1. monoclinic Sn(SO4)2 (tin(IV) sulfate) in P21/c: r²SCAN energy above the hull (EAH) 0.0 meV atom⁻¹, E_coh 4.35 eV/atom, mass density 3.55 g cm⁻³, formation energy E_f calculated with spin–orbit coupling (SOC) -1.447 eV/atom [experiment: Sn(SO4)2 (phase not stated): formation enthalpy = -393.4 kcal/mol (single crystal, 298 K)]
2. P63/mmc AuSn(0001) on Fm-3m ZrO2(111): r2SCAN+rVV10 with HSE06 band edges (remark: this method failed a lab check: a barrier's change between two metals on one substrate) n-type barrier height 0.795 eV, p-type barrier height 4.20 eV
3. SrCo4Ge6 in I-42m: r²SCAN theoretical VBM–CBM gap 0.0 eV
4. tetragonal Mo5Ge2Si3 in P4/mmm: HSE12s density of states within about 0.2 eV of the Fermi energy 0.857 states/eV per atom